Simulation summary

Formula  Symmetry  System  Theory  Remark  Result
In$_3$Ag$_2$  P$\bar{3}$m1  -  AM05  -  E$_f$ 0.01 eV atom⁻¹
PbSrSi  Pnma  -  MACE-MPA-0 (machine-learned potential)  -  K$_0$ 40 GPa
InN(10$\bar{1}$0) (P6$_3$mc) with a Ge$_2$ON$_2$(110) (Cmc2$_1$) overlayer  -  -  r2SCAN+rVV10 with HSE06 band edges  -  band offset VBM(Ge$_2$ON$_2$) − VBM(InN) -1.76 eV; band offset CBM(Ge$_2$ON$_2$) − CBM(InN) 2.01 eV
RhZnCuO$_4$  Imma  -  DFT (r2SCAN)  -  volume 10.6 A^3/atom
ZnRhCoFe  F$\bar{4}$3m  -  r2SCAN + SOC  -  μ₀M_spin 1.13 T
HgCdC$_4$N$_4$Se$_3$S  P1  -  DFT (r2SCAN)  -  highest Gamma-point phonon wavenumber of the calculated cell 2198 cm⁻¹; energy of mixing ΔE$_{mix}$ (reference states: CdHgC$_4$N$_4$Se$_4$ and CdHgC$_4$N$_4$S$_4$, both in space group I$\bar{4}$) 0.062 meV atom⁻¹
Ga$_5$Co$_4$Mn  P4/mmm  -  DFT (r2SCAN)  -  EFG tensor eigenvalue V$_{zz}$ for Mn 2.81 ×10²¹ V/m²; η$_Q$(Mn) 0.00; size of the Mn NMR quadrupolar coupling C$_Q$ 22.4 MHz; highest-frequency Mn NQR line 6.72 MHz
Bi$_2$Pt$_2$LaBa  P$\bar{3}$m1  -  WC  -  electronic density of states near the Fermi level (within about 0.2 eV) 0.470 states/eV per atom
SnCoF$_4$  P$\bar{1}$  -  r2SCAN+U  -  maximum integrated spin magnetization within an atomic sphere 2.64 Bohr magnetons
SnBiSbO$_6$  P312  Zr$_{Bi}$ defect, defect formation energy minimized over growth conditions  r2SCAN with HSE06 band edges  -  formation energy for E$_F$ in the middle of the band gap 1.05 eV
HfMn$_3$Ba$_4$O$_{12}$  R$\bar{3}$m  -  r2SCAN+U  -  ratio of bulk modulus to shear modulus 1.95; longitudinal wave velocity 5.81 km/s; S-wave velocity V$_S$ 3.21 km/s; mean acoustic wave velocity 3.57 km/s; Debye temperature T$_D$ 448 K; theoretical minimum κ$_L$ 1.2 W/m-K
germanium(II) oxide  Pca2$_1$  F$_{O}$ defect  DD-RSH-CAM  further charges may be stable  charge-state transition level (+/0) referenced to the VBM 2.04 eV; charge-state transition level (+/0) under the CBM 1.20 eV; charge-state transition level (0/−) referenced to the VBM 2.10 eV; charge-state transition level (0/−) under the CBM 1.14 eV